Q: What does vdW-DF-cx give for Y2ZnIn in No. 123?
A: The elastic constant C13 is 54.18 GPa, the elastic constant C33 is 85.56 GPa, the elastic constant C44 is 57.29 GPa, the Poisson's ratio (Hill average) is 0.269, the longitudinal speed of sound in a polycrystal is 4.218 km/s and the transverse speed of sound in a polycrystal is 2.371 km/s.

Task: estimate the PBEsol result for HgSiSe in No. 156.
Answer: elastic constant C13 39.19 GPa, elastic constant C33 57.93 GPa, elastic constant C44 15.29 GPa, Poisson's ratio (Hill average) 0.363, longitudinal speed of sound in a polycrystal 2.859 km/s and transverse speed of sound in a polycrystal 1.324 km/s

Q: What does PBEsol give for CsKSn2As2 in No. 156?
A: The elastic constant C13 is 16.35 GPa, the elastic constant C33 is 41.17 GPa, the elastic constant C44 is 16.98 GPa, the Poisson's ratio (Hill average) is 0.250, the longitudinal speed of sound in a polycrystal is 3.218 km/s and the transverse speed of sound in a polycrystal is 1.858 km/s.